PBEsol+DMFT gives BaFeN$_3$ (Pmc2$_1$, No. 26) an electronic specific heat coefficient C$_{el}$/T of 8.180 mJ/(mol K²).